With r²SCAN+D3(BJ), we obtain for AsSeCl (No. 156) a lowest optical phonon at the zone centre (negative if imaginary) of 92.12 cm⁻¹.
Calculations on interstitial H in In3AlN4 (Cm) (in the growth that favours it most) with r²SCAN with HSE06 band edges yield a formation energy with Fermi level at valence band top (charge +1) of -0.22 eV and a formation energy with Fermi level at valence band top (charge 0) of 1.18 eV.
Calculations on C10H12N2O10S2Zn (No. 14) with r²SCAN+rVV10 yield a field gradient Vzz (N) of -3.15 ×10²¹ V/m², a field gradient's asymmetry (N) of 0.80, a quadrupole coupling size (N) of 1.56 MHz, a highest NQR line (N) of 1.48 MHz, a field gradient Vzz (Zn) of 3.35 ×10²¹ V/m² and a field gradient's asymmetry (Zn) of 0.31.
With HSE, we obtain for PtPdSi4 (No. 123) (external pressure of 10 GPa) a lowest optical phonon at the zone centre (negative if imaginary) of 77.16 cm⁻¹.
With r²SCAN+U, we obtain for Na2CoCl6 (No. 14) a net magnetic moment of 0.11 μB per atom.
Calculations on rock-salt europium monosulfide with BEEF-vdW yield a theoretical band gap of 0.00 eV. As measured, EuS (Fm-3m) has a band gap of 1.6 eV (4f level to conduction band, approximate).
With r²SCAN, we obtain for Lu15W8TcO48 (No. 1) a shear modulus of 85 GPa and a Young's modulus of 220 GPa.
Calculations on HfTi2AgN (No. 123) with r²SCAN yield a formation energy of -0.84 eV per atom.
With r²SCAN, we obtain for CrNi6Ga (P4/mmm) a quadrupole coupling size (Ga) of 0.516 MHz and a highest NQR line (Ga) of 0.258 MHz.
Calculations on G-phase Zr6Co7Al16 with r²SCAN yield a log moment slope with log volume of 2.76 and a hydrostatic bulk modulus of 137 GPa.
Calculations on V(O) in trizinc diarsenate (No. 14) (reduced coordinates (0.28, 0.64, 0.47), position 4e) with r²SCAN with HSE06 band edges (remark: further charges may be stable) yield a transition level above valence band (+2/0) of 2.19 eV and a transition level below conduction band (+2/0) of 2.19 eV.
Calculations on the (10-10) facet of Ti6CuGa2 (No. 189) (6.3 Å thick) with vdW-DF3-opt2 yield a work function of 4.35 eV.
With DFT-LDA, we obtain for TiMoSeTe3 (No. 156) a volume of 23.0 Å³ per atom.
Calculations on Ba3Nb2O2(PO4)4 (No. 2) (T = 300 K) with r²SCAN yield a frequency below which heat is carried (50%) of 50 cm-1 and a frequency below which heat is carried (90%) of 370 cm-1.
With HSE, we obtain for La4Al2O (I4/mmm) (on the lattice of La4In2O) a density of states within about 0.2 eV of the Fermi level of 0.435 states/eV per atom, a shear modulus (Hill average) of 28.44 GPa, a Young's modulus (Hill average) of 71.14 GPa, an elastic constant C11 of 103.3 GPa, an elastic constant C12 of 32.66 GPa and an elastic constant C13 of 25.04 GPa.
Calculations on TaAlGe (No. 107) with HSE (remark: without LO-TO splitting) yield a highest zone-center phonon frequency of 281 cm⁻¹.
With r²SCAN, we obtain for Sc2Pt5Zn (No. 55) a unscreened plasma energy of free electrons of 2.20 eV, a least unscreened plasma energy over polarisations of 2.04 eV, a lowest plasmon of 11.84 eV, a sunlight absorbed by an opaque piece of 41 %, a daylight through a 10 nm film of 9 % and a width of hyperbolic range of 0.00 eV.
Calculations on a-Si0.87Al0.13O0.578N0.904 with r²SCAN+rVV10 (remark: a learned potential made the glass; this method failed its lab check; its conductivities tend to be low) yield a Allen-Feldman thermal conductivity (600 K) of 1.61 W/(m K).
Calculations on Zr2Ga2Al (No. 12) with r²SCAN yield an elastic constant (C11) of 218 GPa, an elastic constant (C12) of 91.8 GPa, an elastic constant (C13) of 50.8 GPa, an elastic constant (C22) of 182 GPa, an elastic constant (C23) of 89.8 GPa and an elastic constant (C33) of 214 GPa.
With r²SCAN, we obtain for Zr5Si2P2 (No. 64) a states at the Fermi level per eV per atom of its element (Zr 4d) of 0.44, a states at the Fermi level per eV per atom of its element (Si 3p) of 0.058 and a states at the Fermi level per eV per atom of its element (P 3p) of 0.057.
With HSE06 with spin-orbit coupling, we obtain for CuCd3AlTe5 (No. 1) a theoretical band gap of 1.45 eV.
With r²SCAN, we obtain for LaCu2Zn3 (No. 191) a reflectance (450 nm) of 57 %, a reflectance (550 nm) of 52 %, a reflectance (633 nm) of 61 % and a reflectance (650 nm) of 64 %.
With r²SCAN, we obtain for TlCaF3 (No. 221) (remark: doubtful: two programs disagree under PBEsol) a formation energy of -3.27 eV per atom.
With r²SCAN, we obtain for scheelite-type europium(II) tungstate a formation energy of -2.86 eV per atom.
With r²SCAN, we obtain for V2Co3Zn (P4/mmm) (remark: metallic, and in good metals electrons carry most of the heat) a bulk over shear modulus of 1.95, a longitudinal sound speed of 6.30 km/s, a transverse sound speed of 3.48 km/s, a mean sound speed of 3.87 km/s, a Debye temperature of 506 K and a minimum lattice thermal conductivity of 1.4 W/(m K).
With r²SCAN, we obtain for the (10-110) facet of Hf4TaC5 (No. 166) (outermost layer Hf4TaC5, subsurface Hf4TaC5) a surface energy of 1.77 J/m².
Calculations on Sb(Ge) in Cu2CdGeTe2Se2 (No. 42) (under the most favorable growth conditions for the defect) with r²SCAN+rVV10 with HSE06 band edges yield a formation energy with Fermi level at valence band top (charge +1) of 0.68 eV, a formation energy with Fermi level at valence band top (charge 0) of 1.13 eV and a formation energy with Fermi level at valence band top (charge -1) of 1.82 eV.
Calculations on Mg2Bi (No. 129) with r²SCAN+rVV10 yield a theoretical band gap with spin-orbit coupling of 0.00 eV.
Calculations on NiB2 (No. 59) with r²SCAN yield a lowest optical phonon at the zone centre (negative if imaginary) of 148.1 cm⁻¹.
With r²SCAN, we obtain for FePt8Ga2 (No. 12) a field gradient Vzz (Fe) of -4.13 ×10²¹ V/m², a field gradient's asymmetry (Fe) of 0.06, a field gradient Vzz (Ga) of -5.76 ×10²¹ V/m², a field gradient's asymmetry (Ga) of 0.38, a quadrupole coupling size (Ga) of 23.8 MHz and a highest NQR line (Ga) of 12.2 MHz.
Calculations on In3S4 (No. 227) with phonons alone in r²SCAN, at 300 K yield a mean free path of electrons at 300 K in r2SCAN, with any correction for spin-orbit coupling of 1.8 nm and a phonon-limited resistivity at 300 K in r2SCAN, with any correction for spin-orbit coupling of 145.25 μΩ cm.
With r²SCAN+rVV10, we obtain for ordered Hg0.25Cd0.75Se (No. 121) (temperature: 300) a lattice thermal conductivity along c at 300 K by the Boltzmann equation in r2SCAN of 1.10 W/(m K).